Simulation summary

[r2SCAN meta-GGA] K2EuCdBiSb (I212121): cell volume V = 887.2 Å³, number of formula units Z = 4, volume per atom = 36.97 Å³
[HSEsol] Zn₃Al₂Te₆ (P1): unit-cell volume = 321.4 Å³, number of atoms in the cell = 11
[DFT-LDA] CdZn₅Te₃Se₃ (Cm): cell volume = 606.4 Å³, number of formula units Z = 2
[vdW-DF3-opt1] Cu2Si (Fm-3m): volume of the unit cell = 163.7 Å³, number of atoms in the cell = 12
[rev-vdW-DF2] TiSn3O8 (Immm): volume of the unit cell = 285.8 Å³, number of atoms in the cell = 24, volume per atom = 11.91 Å³
[DFT (PBEsol)] GaNbO₄ (I4̄m2): cell volume = 145.9 Å³, number of formula units Z = 2
[rev-vdW-DF2] AsSb₃Se₄Te₂ (Pm): volume of the conventional unit cell = 287.6 Å³, number of atoms in the cell = 10
[r2SCAN meta-GGA] ordered CdHf₀.₅Zr₀.₅O₃ (Fm3̄m): cell volume = 545.6 Å³, number of atoms in the cell = 40